First-principles data

| formula | space group | functional | remark | result |
|---|---|---|---|---|
| V2CoNi2Si4 | P3m1 | SCAN | another spin order may be lower | magnetic moment 1.52 μB/formula unit |
| manganese telluride | Fm-3m, cubic | DFT (PBE) | not the ground state | total spin moment 4.41 μB per formula unit |
| Ba2BiNpO6 | C2/m, monoclinic | r2SCAN meta-GGA | - | total spin moment 0.00 μB/formula unit |
| Ga3AlNb12O36 | Cm | r2SCANh | - | net moment 0.00 μB/formula unit |